r2SCAN run on Pd3PtV4 (Fmm2) finished: unit cell volume = 447.2 Å³, number of formula units Z = 4, volume per atom = 13.97 Å³
r2SCAN run on Heusler Au2InZr (Fm-3m) finished: cell volume V = 310.2 Å³, number of atoms in the cell = 16
r2SCAN run on CdZnSi2As2P2 (P1) finished: volume of the conventional unit cell = 170.3 Å³, number of formula units Z = 1
HSE06 run on KIrF6 (R-3m) finished: unit cell volume (hexagonal axes) = 387.0 Å³, number of formula units Z = 3, volume per atom = 16.13 Å³
PET-OMat-S (machine-learned potential) run on spinel cadmium indate finished: conventional cell volume = 813.2 Å³, number of formula units Z = 8, volume per atom = 14.52 Å³
HSE06 run on Cu4GeS8SiZn2 (Pm) finished: unit cell volume = 298.0 Å³, number of formula units Z = 1
SevenNet-l3i5+D3(BJ) (machine-learned potential) run on Na3SbO4 (sodium orthoantimonate) (I-43m) finished: cell volume = 212.9 Å³, number of atoms in the cell = 16
rVV10 run on Kr (krypton) (Im-3m) finished: volume of the conventional unit cell (2 atoms) = 86.61 Å³
r2SCAN run on AlLaS4Sr (P21/m) finished: cell volume V (14 atoms) = 346.6 Å³
revPBE+D3 run on Ba2B6O9(OH)4 (P21) finished: unit cell volume = 502.0 Å³, number of formula units Z = 2, volume per atom = 10.04 Å³
r²SCAN+U+rVV10 run on FeLaO5Sn (C2/c) finished: unit-cell volume = 435.2 Å³, number of formula units Z = 4
r2SCAN run on BBaCuNdO5 (P4bm) finished: cell volume V (Z = 2) = 228.6 Å³